First-principles data

Calculations on holes in NaNbO2F2 [P21/c] with HSE06 + SOC (remark: The holes are so heavy that they may hop rather than move in bands, which the calculation assumes) yield a maximum PF/τ at 300 K of 15 ×10¹⁰ W/(m K² s), a maximum PF/τ at 600 K of 16 ×10¹⁰ W/(m K² s) and a maximum PF/τ at 900 K of 17 ×10¹⁰ W/(m K² s). Calculations on valence-band holes in CsNaS [P4/nmm] with r2SCAN + SOC yield a maximum PF/τ at 300 K of 10 ×10¹⁰ W/(m K² s), a maximum PF/τ at 600 K of 27 ×10¹⁰ W/(m K² s) and a maximum PF/τ at 900 K of 33 ×10¹⁰ W/(m K² s). Calculations on electrons in CuAlS2 [P-4m2] with HSE06 + SOC yield a (PF/τ)_max (300 K, abs(S) ≥ 100 μV/K) of 2.1 ×10¹⁰ W/(m K² s) and a (PF/τ)_max (600 K, abs(S) ≥ 100 μV/K) of 20 ×10¹⁰ W/(m K² s). With HSE06 + SOC, we obtain for valence-band holes in Cu2ZnGeTe3S [Cm] a (PF/τ)_max (300 K, abs(S) ≥ 100 μV/K) of 3.8 ×10¹⁰ W/(m K² s) and a (PF/τ)_max (600 K, abs(S) ≥ 100 μV/K) of 28 ×10¹⁰ W/(m K² s). Calculations on free carriers (electrons) in CaSb2F12 [P-1] with HSE06 + SOC yield a maximum PF/τ at 300 K of 3.7 ×10¹⁰ W/(m K² s), a maximum PF/τ at 600 K of 10 ×10¹⁰ W/(m K² s) and a maximum PF/τ at 900 K of 16 ×10¹⁰ W/(m K² s). Calculations on free carriers (electrons) in Sr6Si2NF [Fm-3m] with r2SCAN + SOC (remark: The undoped crystal's own electrons and holes change the coefficient by 10 μV/K or more up to 10¹⁹ per cm³ at 600 K and up to 10¹⁹ at 900 K, and the second set's often at heavier doping and lower temperature too. Those values, of which some even have their sign reversed, hang on the gap, and on giving electrons and holes the same relaxation time. r2SCAN usually makes a gap too narrow. HSE06 gives these bands a gap of 0.38 eV) yield a (PF/τ)_max (900 K, abs(S) ≥ 100 μV/K) of 20 ×10¹⁰ W/(m K² s). With HSE06 + SOC, we obtain for valence-band holes in AgAuCl4 [C2/c] a maximum PF/τ at 300 K of 13 ×10¹⁰ W/(m K² s). Calculations on free carriers (electrons) in SrMg2Sb2 [P-3m1] with r2SCAN + SOC yield a maximum PF/τ at 300 K of 16 ×10¹⁰ W/(m K² s), a maximum PF/τ at 600 K of 43 ×10¹⁰ W/(m K² s) and a maximum PF/τ at 900 K of 71 ×10¹⁰ W/(m K² s).